Simulation summary

Compound; Symmetry; Case; Theory; Remark; Result
Bi₄GeS₇; #8; -; r2SCAN+rVV10; -; "field gradient Vzz (Ge) -3.94 ×10²¹ V/m²; field gradient's asymmetry (Ge) 0.11; quadrupole coupling size (Ge) 18.7 MHz; highest NQR line (Ge) 3.11 MHz"
Na2H2S; C2/c; -; PET-MAD-S 1.6 (machine-learned potential); without LO-TO splitting; highest zone-center phonon 4278 cm⁻¹
Ga₂Mg₂BaN₄; #8; -; r2SCAN; -; "mean Bader charge (Ba) 1.40 e; mean Bader charge (Mg) 1.68 e; mean Bader charge (Ga) 1.53 e; mean Bader charge (N) -1.95 e"
IrRhNiW; #119; -; r2SCAN; -; "unscreened plasma energy of free electrons 4.96 eV; least unscreened plasma energy over polarisations 4.72 eV; sunlight absorbed by an opaque piece 37 %; daylight through a 10 nm film 13 %; width of hyperbolic range 0.00 eV; mean interband ε2 from 800 to 2500 nm 44"
CrTiB; #12; -; r2SCAN; -; "mean Bader basin volume (Ti) 9.4 Å³; mean Bader basin volume (Cr) 12.5 Å³; mean Bader basin volume (B) 10.7 Å³"
RuMnRbAs₂; #119; -; r2SCAN; -; mean interband ε2 from 800 to 2500 nm 10
AuCeCsSe₃; #63; -; r2SCAN+rVV10; -; "field gradient Vzz (Cs) 5.76 ×10²¹ V/m²; field gradient's asymmetry (Cs) 0.49; quadrupole coupling size (Cs) 0.477 MHz; highest NQR line (Cs) 0.100 MHz"
AlGa₂YN₄; #25; -; HSE06; -; "calculated widest gap near the Fermi level 2.806 eV; calculated gap between filled and empty levels 2.806 eV"
K₂Po₅; #12; -; r2SCAN+rVV10; -; "interband ε2 (0.5 eV) 28; interband ε2 (0.75 eV) 23; interband ε2 (1 eV) 16; interband ε2 (1.25 eV) 11; interband ε2 (1.5 eV) 9.9; interband ε2 (2 eV) 16"
W₃O₅; #12; -; r2SCAN; -; volume 12.4 Å³ per atom
CdI2-type SnSe₂; -; temperature: 300, bands: hse06, doping: 19; Boltzmann transport at a constant relaxation time (r2SCAN's bands fitted to HSE06's, with spin-orbit coupling); -; "Seebeck coefficient with 10¹⁹ electrons per cm³ at 300 K from the bands alone -301 μV/K; conductivity mass with 10¹⁹ electrons per cm³ at 300 K 0.29 mₑ; complexity factor with 10¹⁹ electrons per cm³ at 300 K 6.7; peak power factor with electrons at 300 K for 10 fs 15.2 μW/(cm K²); peak power factor with electrons at 300 K for 10 fs along the best axis 16.5 μW/(cm K²); ratio of the best axis's peak power factor with electrons at 300 K to the worst axis's at that doping 1.3"
CoNa₂Te₂F; #164; -; r2SCAN; -; "states at the Fermi level per eV per atom of its element (Co 3d) 0.34; states at the Fermi level per eV per atom of its element (Te 5s) 0.010; states at the Fermi level per eV per atom of its element (Te 5p) 0.22; states at the Fermi level per eV per atom of its element (F 2p) 0.001"